1. La6GaAl (I4/mmm): r²SCAN (remark: metallic, and in good metals electrons carry most of the heat) K/μ 2.02, longitudinal sound velocity 3.10 km s⁻¹, transverse speed of sound 1.69 km s⁻¹, average elastic wave velocity vm 1.89 km s⁻¹, Debye temperature 175 K, minimum lattice thermal conductivity 0.35 W/m-K
2. grossite Al₄CaO₇, CB electrons: r2SCAN + SOC Seebeck coefficient at 900 K and a carrier concentration of 1e+18 cm⁻³ -530 μV K⁻¹, Seebeck coefficient at 900 K and a carrier concentration of 1e+19 cm⁻³ -334 μV K⁻¹, Seebeck coefficient at 900 K and a carrier concentration of 1e+20 cm⁻³ -152 μV K⁻¹
3. F₂O₃Pt₂ (P1̄): r²SCAN G-modulus 52.9 GPa, elastic modulus (E) 140 GPa, negative ratio of transverse to axial strain 0.33, volumetric mass density 10 g/cm³, bulk modulus under hydrostatic loading 132 GPa, A^U 1.5
4. Ba₂Ga₂Zn (Immm): r²SCAN Ba atomic magnetic moment μ(Ba) 0.06 Bohr magnetons, Ga atomic magnetic moment μ(Ga) 0.04 Bohr magnetons
5. Al₃BaPd₂ (P6/mmm), lattice fixed to that of BaCu₂Al₃: r²SCAN c-axis resistivity scaling figure of merit (ρ0λ) 9.767 10⁻¹⁶ Ω m²
6. Al₂EuO₈Si₂ (P3̄c1): r²SCAN n-type DOS effective mass 0.29 m_e, effective conduction band density of states (300 K) 4e+18 cm^-3, energy of the next same-spin conduction band above the lowest conduction band 0.55 eV, separation between Ec↑ and Ec↓ 0.15 eV, separation of the two highest valence bands in the VBM spin channel 0.00 eV
7. low quartz (O₂Si), S_O-Fᵢ associate: HSE06 (remark: S_O–F_i(+3) can rearrange into a lower defect; S_O–F_i(+3) may not be converged; the host may rearrange around S_O–F_i(+3); shallow levels aren't counted) highest thermodynamically stable charge state 3 e
8. NiRu₂Y₃ (P4/mmm): PET-OMat-S (machine-learned potential) K0 98 GPa
9. C₄HAs₅ (P2₁/c): LDA (remark: doubtful: it includes the strain energy of another functional's geometry) E_f 0.5 eV/atom
10. In₂Se₄Te (I4/m), temperature: 300, doping: 20: r²SCAN Nv*K* for electrons (n = 10²⁰ cm⁻³, T = 300 K) 3.3, ratio of the maximum n-type power factor along the best axis to the worst-axis power factor at the same carrier concentration and 300 K 1.0, complexity factor (p-type, 10²⁰ carriers/cm³, 300 K) 8.7, p-type power factor anisotropy at 300 K (best-axis peak over worst-axis value at the same doping) 2.1
11. Al₄O₉Rh₂ (P3̄c1), temperature: 300: r²SCAN c-axis lattice thermal conductivity at 300 K from the Boltzmann transport equation with r2SCAN 17.23 W/m-K
12. BeCdTe₂ (Pna2₁), absolute temperature 600 K: r2SCAN+rVV10 third-order anharmonic force in classically sampled thermal configurations as a percent of the harmonic force 29, percent of heat-carrying phonon scattering due to four-phonon processes 18, percentage contribution of tunneling to thermal conductivity 5
13. CuRh₆Zn₅ (Immm): r²SCAN DOS at the Fermi level 0.82 per eV per atom
14. Al₂Fe₅Si(101) (I4/mmm), terminated by half a layer of Fe over Fe and Al: r²SCAN local moment on the iron atoms nearest the surface 2.95 Bohr magnetons
15. CrSc₂Te₆Tl₃ (C2/m): r2SCAN+rVV10 ωp 1.06 eV, rms band velocity at the Fermi level 3.30 ×10⁵ m/s, ρλ 173 ×10⁻¹⁶ Ω m², lowest Drude plasma frequency 0.80 eV, largest intraband plasma frequency 1.35 eV, ρ0λ along the best axis 99.2 ×10⁻¹⁶ Ω m²
16. CeHgS₅Sr₂ (Cmc2₁): r2SCAN+rVV10 cerium 5d occupation number per atom 2.2, cerium 4f occupation number per atom 1.0, band center ε_4f − E_VBM of occupied Ce states -1.20 eV, mercury 5d occupation number per atom 9.9, band center ε_5d − E_VBM of occupied Hg states -6.44 eV, sulfur 3p occupation number per atom 4.9
17. GeSe₄Sr₂ (Ama2), Ni_Ge, at the chemical potential limit most favorable to the defect: r2SCAN+rVV10 with HSE06 band edges formation energy with the Fermi level at midgap 1.79 eV
18. Ba₂OTe (P4/nmm), F_O: r2SCAN+rVV10 with HSE06 band edges (remark: further charges may be stable) donor ionization energy (0/+) 0.02 eV
19. Ir₂Ti (C2/m): r²SCAN E_f -0.8 eV/atom
20. CrNb₃Se₆ (P1): r²SCAN K/μ 1.44, longitudinal sound velocity 4.37 km s⁻¹, transverse speed of sound 2.62 km s⁻¹, average elastic wave velocity vm 2.90 km s⁻¹, Debye temperature 313 K, minimum lattice thermal conductivity 0.70 W/m-K
21. TaV3Ir2Co4 (Amm2): r²SCAN lattice parameter along the a axis 2.848 Å, unit-cell parameter b 9.326 Å, c-axis lattice parameter 9.438 Å, volumetric mass density 12.64 g/cm³, average distance from each atom to its closest neighbor 2.374 Å
22. Sb(0001) in contact with baddeleyite-structured ZrO₂(001): r2SCAN+rVV10 interlayer distance at the interface 2.33 Å
23. O₁₂Pu₃Rb₂Zn (R3̄m): r2SCAN shifted to the HSE06 gap refractive index extrapolated to infinite wavelength 2.15, optical dielectric constant 4.63, refractive index at 589 nm 2.31, long-wavelength Δn 0.089, Δn(589 nm) 0.225, absorption threshold for vertical transitions at α = 1 μm⁻¹ 2.69 eV
24. In₂MgSe₄ (R3̄m): MPB, on r2SCAN with the gap of HSE06 (remark: the shortest wavelength that was tried) short-wavelength limit of anomalous group-velocity dispersion in a waveguide 988 nm